Simulation summary

We ran r2SCAN meta-GGA on Sr2Rh4SnGe3 in P-4m2, #115 and found that its 400–700 nm absorption cross section per volume of a sphere in water in the small-particle limit is 25 μm²/μm³ and its 700–1350 nm absorption cross section per volume of a sphere in water in the small-particle limit is 5.5 μm²/μm³. When MgAl in Cmcm, #63 is calculated with r2SCAN meta-GGA, the aluminum 3p occupation number per atom is 2.8 and the band center ε_3p − EF of occupied Al states is -3.23 eV.